NbOF3 in Aem2, at 300 K; r2SCAN+rVV10; a-axis phonon thermal conductivity κ<sub>ph</sub>: 4.4 W/(m K); b-axis lattice thermal conductivity: 1.5 W/(m K); c-axis lattice thermal conductivity: 6.1 W/(m K)
KY3F10 in Fm-3m, at 300 K; r²SCAN; κ<sub>lat</sub>: 2.9 W/(m K); κ<sub>L</sub> (isotopically pure): 2.9 W/(m K); lattice thermal conductivity at a grain size of 100 nm: 2.2 W/(m K); lattice thermal diffusivity: 1.1 mm²/s; constant-volume heat capacity: 2.63 MJ/(m³ K); heat-capacity-weighted relative anharmonic linewidth (% of phonon frequency): 3.7 [experiment: thermal conductivity = 3 W/(m K) (cubic, 300 K)]